Computed values

According to AM05, Mo2RhAl9 (space group #149) has a conventional cell volume of 178.0 Å³ and a number of formula units Z of 1.